DFT results

MACE-MPA-0 (machine-learned potential) predicts that TiNi2 (space group Fd-3m) has a conventional cell volume (Z = 8) of 304.2 Å³.
DFT-r2SCAN gives C15 LuFe2 (space group Fd-3m) a volume of the unit cell (Z = 8) of 375.4 Å³.
DFT (LDA) predicts that Na2ZnSnO4 (space group C2/m) has a cell volume V of 174.8 Å³, a number of formula units Z of 2 and a volume per atom of 10.92 Å³.
DFT-r2SCAN gives AgGeF3 (space group P21/c) a cell volume V of 309.8 Å³, a number of atoms in the cell of 20 and a volume per atom of 15.49 Å³.
DFT-HSE06 predicts that PN (space group Pnma) has a unit cell volume of 123.7 Å³ and a number of atoms in the cell of 8.
DFT-r2SCAN gives Sc2Cr4Ge5 (space group Ibam) a cell volume V (Z = 4) of 697.8 Å³.
DFT-r2SCAN predicts that Ba3Ni2O6 (space group I4/mmm) has a unit cell volume (Z = 2) of 328.5 Å³.
DFT-r2SCAN predicts that RbAs (space group P3121) has a cell volume V of 221.1 Å³, a number of atoms in the cell of 6 and a volume per atom of 36.85 Å³.
DFT-PBEsol gives Au2Ti4N3 (space group P-3m1) a cell volume (9 atoms) of 106.4 Å³ and a volume per atom of 11.82 Å³.
DFT-PBEsol gives TiVGe2Si2 (space group F222) a volume of the unit cell of 334.9 Å³ and a number of formula units Z of 4.
r2SCAN+SOC gives SrCa2Pd2 (space group P4/mbm) a unit-cell volume of 267.4 Å³ and a number of atoms in the cell of 10.
DFT-PBE gives chalcopyrite CuAlS2 (space group I-42d) a unit-cell volume of 300.5 Å³, a number of formula units Z of 4 and a volume per atom of 18.78 Å³.
DFT-r2SCAN predicts that Zr5Bi (space group R32) has a volume of the unit cell (hexagonal axes) of 422.5 Å³ and a number of formula units Z of 3.
DFT-r2SCAN gives LiMgPdSb (space group F-43m) a unit-cell volume (16 atoms) of 275.0 Å³.
PBEsol+D3(BJ) predicts that Li2CO3 (space group C2/c) (remark: doubtful: it relaxed to a cell whose proportions differ from the given one's by over 8%) has a volume of the conventional unit cell (24 atoms) of 199.8 Å³.
GFN1-xTB (tight binding) predicts that Ge2C3 (space group R-3m) has a cell volume (hexagonal axes, 30 atoms) of 343.3 Å³.
DFT-PBE gives TiHfSiGe (space group Pmmm) a unit cell volume of 136.6 Å³ and a number of formula units Z of 2.
DFT-PBEsol gives MgSc2HfO6 (space group P-6m2) a volume of the unit cell of 119.6 Å³ and a number of atoms in the cell of 10.
DFT-PBEsol gives Fe7Pt (space group I4/mmm) a unit cell volume of 189.0 Å³ and a number of formula units Z of 2.
DFT-r2SCAN predicts that NiRuAl2 (space group P4/mmm) has a conventional cell volume (Z = 1) of 50.34 Å³.
MACE-MPA-0 (machine-learned potential) gives Cs2CO3 (space group P63/mcm) a unit cell volume of 261.0 Å³ and a number of atoms in the cell of 12.
DFT-r2SCAN predicts that Ca2Zn6In (space group P-3m1) has a volume of the conventional unit cell (9 atoms) of 174.3 Å³ and a volume per atom of 19.37 Å³.
PET-OMAD-S (machine-learned potential) predicts that InGa2As2Sb (space group P3m1) has a unit cell volume (6 atoms) of 159.1 Å³ and a volume per atom of 26.52 Å³.
DFT-r2SCAN gives SrCuSn (space group P4/nmm) a unit cell volume of 155.6 Å³ and a number of atoms in the cell of 6.
DFT-r2SCAN gives WMnB2 (space group I-4m2) a unit cell volume (Z = 4) of 150.6 Å³.
MACE-MPA-0 (machine-learned potential) predicts that SmAuSi (space group P4/nmm) has a unit cell volume (6 atoms) of 131.3 Å³ and a volume per atom of 21.89 Å³.
DFT-HSE06 predicts that La2AuAg3 (space group Pmm2) has a volume of the conventional unit cell of 150.4 Å³ and a number of formula units Z of 1.
GFN1-xTB (tight binding) predicts that Pt has a volume of the conventional unit cell of 69.13 Å³, a number of atoms in the cell of 4 and a volume per atom of 17.28 Å³.
mBEEF predicts that SrPt3In2 (space group P6/mmm) has a cell volume V (Z = 1) of 122.6 Å³ and a volume per atom of 20.43 Å³.
DFT-PBEsol gives Ca3PbSe4 (space group Pm-3m) a unit cell volume of 210.0 Å³ and a number of formula units Z of 1.
DFT-r2SCAN gives FeSi-type OsSi a unit cell volume of 107.9 Å³ and a number of formula units Z of 4.
DFT-PBE predicts that TaNb2TiCo8 (space group P3m1) has a volume of the conventional unit cell (Z = 1) of 150.7 Å³ and a volume per atom of 12.56 Å³.